{"formula": "Al3Pd4La", "sg": "C2/m", "xc": "rSCAN", "density of electronic states g(E) within roughly 0.4 eV on either side of the Fermi level [states/eV per atom]": 0.448}
{"formula": "NbTaSr2O6", "sg": "P4/mmm", "case": "neutral Nb-on-Ta antisite, 40-atom supercell", "xc": "AM05", "density of electronic states g(E) within roughly 0.4 eV on either side of the Fermi level [states/eV per atom]": 0.249}